DFT results

| compound | space group | theory | result |
|---|---|---|---|
| rocksalt SnSb | Fm3̄m, #225 | r²SCAN+rVV10 | states at the Fermi level per eV per atom of its element (Sn 5s) 0.11; states at the Fermi level per eV per atom of its element (Sn 5p) 0.24; states at the Fermi level per eV per atom of its element (Sb 5s) 0.032; states at the Fermi level per eV per atom of its element (Sb 5p) 0.33 |
| Pd₅Au₂Zn | I4/mmm, #139 | r²SCAN | states at the Fermi level per eV per atom of its element (Pd 4d) 0.79; states at the Fermi level per eV per atom of its element (Au 5d) 0.12; states at the Fermi level per eV per atom of its element (Zn 3d) 0.004 |
| YScNi₂B₂C₂ | P4mm, #99 | r²SCAN | states at the Fermi level per eV per atom of its element (Y 4d) 0.20; states at the Fermi level per eV per atom of its element (Sc 3d) 0.25; states at the Fermi level per eV per atom of its element (Ni 3d) 0.16; states at the Fermi level per eV per atom of its element (B 2p) 0.11; states at the Fermi level per eV per atom of its element (C 2p) 0.11 |
| Sc4MgHf | P4/mmm | r²SCAN | states at the Fermi level per eV per atom of its element (Sc 3d) 0.62; states at the Fermi level per eV per atom of its element (Hf 5d) 0.90 |
| HfTi4Ru5 | P4/mmm | r²SCAN | states at the Fermi level per eV per atom of its element (Hf 5d) 0.19; states at the Fermi level per eV per atom of its element (Ti 3d) 0.25; states at the Fermi level per eV per atom of its element (Ru 4d) 0.10 |
| Mn₃Fe₂ | P4₁32, #213 | r²SCAN | states at the Fermi level per eV per atom of its element (Mn 3d) 0.57; states at the Fermi level per eV per atom of its element (Fe 3d) 0.82 |
| HfCuGa5 | P4/mmm | r²SCAN | states at the Fermi level per eV per atom of its element (Hf 5d) 0.46; states at the Fermi level per eV per atom of its element (Cu 3d) 0.11; states at the Fermi level per eV per atom of its element (Ga 4s) 0.091; states at the Fermi level per eV per atom of its element (Ga 4p) 0.20 |
| Mg4Au2Ga5 | P2/m | r²SCAN | states at the Fermi level per eV per atom of its element (Au 5d) 0.052; states at the Fermi level per eV per atom of its element (Ga 4s) 0.089; states at the Fermi level per eV per atom of its element (Ga 4p) 0.39 |
| Ca₂CoIn₈ | P4/mmm, #123 | r²SCAN | states at the Fermi level per eV per atom of its element (Ca 3d) 0.33; states at the Fermi level per eV per atom of its element (Co 3d) 0.86; states at the Fermi level per eV per atom of its element (In 5s) 0.061; states at the Fermi level per eV per atom of its element (In 5p) 0.25 |
| Ba₄BiTe₃ | Pm3̄m, #221 | r²SCAN+rVV10 | states at the Fermi level per eV per atom of its element (Ba 5d) 0.16; states at the Fermi level per eV per atom of its element (Bi 6s) 0.008; states at the Fermi level per eV per atom of its element (Bi 6p) 2.08; states at the Fermi level per eV per atom of its element (Te 5s) 0.001; states at the Fermi level per eV per atom of its element (Te 5p) 0.077 |
| MgNi₄Sn₅ | C2/m, #12 | r²SCAN | states at the Fermi level per eV per atom of its element (Ni 3d) 0.40; states at the Fermi level per eV per atom of its element (Sn 5s) 0.11; states at the Fermi level per eV per atom of its element (Sn 5p) 0.23 |
| Mg₂Au₉Zn₃ | C222, #21 | r²SCAN | states at the Fermi level per eV per atom of its element (Au 5d) 0.061; states at the Fermi level per eV per atom of its element (Zn 3d) 0.006 |